DFT results

With SevenNet-l3i5+D3(BJ) (machine-learned potential), we obtain for orthorhombic ordered Ba0.5Sr0.5FCl in Imma a cell volume (24 atoms) of 522.0 Å³. Calculations on trigonal Cd2HgSeTe2 in P3m1 with DFT-LDA yield a cell volume V of 190.0 Å³, a number of atoms in the cell of 6 and a volume per atom of 31.66 Å³. Calculations on tetragonal NiPt2Sc in P4/mmm with optPBE-vdW yield a cell volume (Z = 1) of 60.98 Å³. With r2SCAN+rVV10, we obtain for monoclinic Sb2Se2Te in Pm a conventional cell volume of 302.2 Å³, a number of formula units Z of 2 and a volume per atom of 30.22 Å³. With DFT (PBE), we obtain for cubic Cs2F6MoNa in Fm-3m a conventional cell volume of 728.8 Å³, a number of formula units Z of 4 and a volume per atom of 18.22 Å³. Calculations on wurtzite CdSe in P6_3mc with PET-OMat-S+D3(BJ) (machine-learned potential) yield a cell volume (4 atoms) of 114.9 Å³. With PET-MAD-S 1.6 (machine-learned potential), we obtain for hexagonal Au2Pb3 in P6_3/mmc a volume of the conventional unit cell (Z = 2) of 273.6 Å³. With r2SCAN+rVV10, we obtain for KLiSrBr4 in P21/m a unit cell volume of 427.1 Å³ and a number of formula units Z of 2. With PBEsol+U, we obtain for monoclinic AuBi3O6 in P2/m a unit cell volume of 152.0 Å³ and a number of atoms in the cell of 10. Calculations on L10 CuNi with DFT (PBEsol) yield a cell volume V of 21.59 Å³ and a number of atoms in the cell of 2. With LDA+SOC, we obtain for rhombohedral AgBaZn2 in R-3m a unit cell volume (hexagonal axes, 12 atoms) of 281.9 Å³. With r2SCAN meta-GGA, we obtain for sulvanite Cu3NbS4 a unit cell volume (Z = 1) of 164.9 Å³. Calculations on hexagonal B22Be4Zr13 in P-6 with r2SCAN meta-GGA yield a volume of the conventional unit cell (39 atoms) of 416.9 Å³ and a volume per atom of 10.69 Å³. Calculations on O3-CoO2 with r2SCAN+U yield a unit-cell volume (hexagonal axes, 9 atoms) of 94.14 Å³ and a volume per atom of 10.46 Å³. Calculations on rhombohedral MgZn in R-3m with BEEF-vdW yield a unit cell volume (hexagonal axes) of 234.3 Å³ and a number of formula units Z of 6. Calculations on monoclinic S4Sc4Si in Cc with PET-OMat-S (machine-learned potential) yield a cell volume (Z = 4) of 707.1 Å³.